HSE gives Mg3SbAs5 (space group Cc) a theoretical bandgap of 0.31 eV.